First-principles data

PtW (space group Pmma)
functional: DFT-r2SCAN
real relative permittivity (n² − k²) at 633 nm: 5.6
ε″(633 nm): 25

Sn7Zn2Ca3 (space group P2/m)
functional: DFT-r2SCAN
real relative permittivity (n² − k²) at 633 nm: -9.1
ε″(633 nm): 20

Y4RhAg3 (space group P4/mmm)
functional: DFT-r2SCAN
real relative permittivity (n² − k²) at 633 nm: -3.3
ε″(633 nm): 6.8

La6As3P2O (space group C2/m)
functional: r2SCAN+rVV10
real relative permittivity (n² − k²) at 633 nm: 7.9
ε″(633 nm): 7.8